[r2SCAN+U] CuMnPt2O7 (#2) (remark: the magnetic order is undecided): net magnetisation per formula unit = 2.00 Bohr magnetons